Simulation summary

formula; space group; system; functional; gravimetric H2O uptake in the first step [%]
Re2SrN4; Cmm2; species: H2O, start: crystal; r2SCAN; 7.0